Calculated properties

Calculations on Y<sub>3</sub>Si<sub>2</sub>O<sub>6</sub>Cl<sub>5</sub> (C2/m) with r2SCAN shifted to the HSE06 gap yield a direct absorption onset at α = 1 μm⁻¹ of 6.40 eV, a calculated absorption threshold measured from the band-gap energy of 0.26 eV, a direct absorption onset at α = 10 μm⁻¹ of 6.71 eV, a direct optical absorption coefficient α at λ = 589 nm of 0.00 per μm and a maximum theoretical PV efficiency for a 0.5-micrometer-thick absorber (direct absorption only) of 0.0 %. Calculations on Ba<sub>3</sub>SrRe<sub>2</sub>N<sub>6</sub> (P-3m1) with r2SCAN shifted to the HSE06 gap yield a direct absorption onset at α = 1 μm⁻¹ of 3.42 eV, a calculated absorption threshold measured from the band-gap energy of 0.34 eV, a direct absorption onset at α = 10 μm⁻¹ of 4.24 eV, a direct optical absorption coefficient α at λ = 589 nm of 0.00 per μm and a maximum theoretical PV efficiency for a 0.5-micrometer-thick absorber (direct absorption only) of 2.2 %.